Simulation summary

Compound & Symmetry & Case & Theory & Remark & Result \\
\hline
C5N4 & R3c & at 0.5 GPa & rVV10 & - & lowest optical phonon frequency at Γ (imaginary shown as negative) 60.13 cm^-1 \\
monoclinic LaScGe$_{2}$O$_{7}$ & #5 & - & r2SCAN meta-GGA & - & lowest optical phonon frequency at Γ (imaginary shown as negative) 82.11 cm^-1 \\
La6MnZnN2 & I4/mmm & -1.2% biaxial strain in the (110) plane & r2SCAN meta-GGA & doubtful & lowest optical phonon frequency at Γ (imaginary shown as negative) 31.92 cm^-1 \\
tetragonal LaGe$_{2}$TaO$_{8}$ & #82 & - & DFT (PBEsol) & - & lowest optical phonon frequency at Γ (imaginary shown as negative) 68.14 cm^-1; ⟨ε$_{∞}$⟩ 5.093; directionally averaged lattice thermal conductivity κ$_{L}$ at room temperature 2.568 W/mK; phonon thermal conductivity κ$_{ph}$ in the plane normal to c at room temperature 2.929 W/mK; κ$_{l}$,avg (300 K, no isotope scattering) 2.572 W/mK; long-wavelength index of refraction (isotropic average) 2.257 \\
cubic LiCu$_{3}$TiSe$_{4}$ & #215 & - & WC & - & lowest optical phonon frequency at Γ (imaginary shown as negative) 66.00 cm^-1 \\
tetragonal NaCu$_{2}$VS$_{4}$ & #111 & - & MACE-MPA-0 (machine-learned potential) & - & lowest optical phonon frequency at Γ (imaginary shown as negative) 67.69 cm^-1 \\
tetragonal MoZn$_{4}$Cd$_{2}$ & #139 & - & MACE-MPA-0 (machine-learned potential) & - & lowest optical phonon frequency at Γ (imaginary shown as negative) 44.83 cm^-1 \\
rhombohedral Co$_{2}$NiSn$_{2}$ & #160 & - & HSE06 hybrid DFT & - & lowest optical phonon frequency at Γ (imaginary shown as negative) 97.40 cm^-1 \\
LiBC4N4 & P-43m & - & r2SCAN+D3(BJ)-ATM & - & lowest optical phonon frequency at Γ (imaginary shown as negative) 64.50 cm^-1; ⟨ε$_{∞}$⟩ 2.154; long-wavelength index of refraction (isotropic average) 1.468; birefringence (n$_{e}$ − n$_{o}$) 0.000 \\
tetragonal CoNi$_{2}$Ga$_{3}$ & #123 & - & PET-OMat-S (machine-learned potential) & - & lowest optical phonon frequency at Γ (imaginary shown as negative) 99.52 cm^-1 \\
orthorhombic Ca$_{2}$ScN$_{3}$ & #71 & - & MACE-MPA-0 (machine-learned potential) & - & lowest optical phonon frequency at Γ (imaginary shown as negative) 114.3 cm^-1 \\
monoclinic C$_{2}$As$_{2}$F$_{12}$N$_{2}$Te$_{4}$ & #14 & at a pressure of 2 GPa & HSE06+D3(BJ) & - & lowest optical phonon frequency at Γ (imaginary shown as negative) 23.93 cm^-1 \\
cubic trisilver arsenate & #218 & - & PET-OMAD-S (machine-learned potential) & - & lowest optical phonon frequency at Γ (imaginary shown as negative) -33.22 cm^-1 \\
tetragonal GaB$_{2}$N$_{2}$P & #119 & - & DFT (PBEsol) & - & lowest optical phonon frequency at Γ (imaginary shown as negative) 220.5 cm^-1 \\
rhombohedral Mg$_{2}$CdSnS$_{4}$ & #160 & - & PET-MAD-S 1.6 (machine-learned potential) & - & lowest optical phonon frequency at Γ (imaginary shown as negative) 55.39 cm^-1 \\
cubic YPdLi$_{4}$ & #216 & - & DFT (PBEsol) & - & lowest optical phonon frequency at Γ (imaginary shown as negative) 54.58 cm^-1 \\